Computed values

Q: What does LAK give for In₂PBi [R3m] (remark: doubtful: it includes the strain energy of another functional's geometry)?
A: The energy of formation is -0.19 eV/atom.

Task: estimate the r²SCAN+rVV10 result for V3MoSe8 [Pm].
Answer: plasma frequency 0.88 eV, rms Fermi velocity 2.47 ×10⁵ m/s, resistivity times mean free path 161 ×10⁻¹⁶ Ω m², lowest plasma frequency 0.22 eV, highest plasma frequency 1.09 eV and resistivity times mean free path along best axis 108 ×10⁻¹⁶ Ω m²

Q: What does r2SCAN give for GaAsO₃ [Cm] (remark: signs depend on the cell's orientation)?
A: The Pockels coefficient (r42) is 0.66 pm/V, the Pockels coefficient (r31) is -0.66 pm/V, the Pockels coefficient (r51) is 0.15 pm/V and the Pockels coefficient (r13) is 0.08 pm/V.

Q: What does HSE06 give for PbAgHo [P6₃mc] (remark: 4f levels left out)?
A: The calculated band gap is 0.00 eV.

Task: estimate the r2SCAN result for Sr₃BO₃P [P6₃/mmc].
Answer: rms displacement along one axis at 298 K (Sr) 0.091 Å, rms displacement along one axis at 298 K (B) 0.078 Å, rms displacement along one axis at 298 K (P) 0.098 Å and rms displacement along one axis at 298 K (O) 0.093 Å

Q: What does r²SCAN with spin–orbit coupling give for hole carriers in potassium tetrafluoroargentate [I4/mcm] (remark: The holes are so heavy that they may hop rather than move in bands, which the calculation assumes)?
A: The Seebeck coefficient at 600 K (doping 1e+18 per cm³) is 835 μV/K, the Seebeck coefficient at 600 K (doping 1e+19 per cm³) is 637 μV/K, the Seebeck coefficient at 600 K (doping 1e+20 per cm³) is 439 μV/K and the Seebeck coefficient at 600 K (doping 1e+21 per cm³) is 243 μV/K.

Q: What does HSE06 give for Al₃PAs₂ [Imm2]?
A: The calculated smallest direct gap is 2.293 eV.

Q: What does PBEsol give for AgPd₂As [Fm-3m]?
A: The lowest optical phonon at the zone centre (negative if imaginary) is 105.2 cm⁻¹.